Calculated properties

Formula  Symmetry  Method  Size of the longitudinal piezoelectric coefficient d along c [pC/N]
Ca1 Ga1 Mg2 N3  Imm2  r2SCAN, for one domain at 0 K  1.2
Ge1 Hg1 Li2 O4  I$\bar{4}$2m  PBEsol, for one domain at 0 K  0.0
NaAlSiS4  I-4  PBEsol, for one domain at 0 K  0.0
Ca13 Mg8 O42 Te7  R3  r2SCAN, for one domain at 0 K  30.6
H1 La1 O2  Pmn2$_{1}$  r2SCAN, for one domain at 0 K  0.8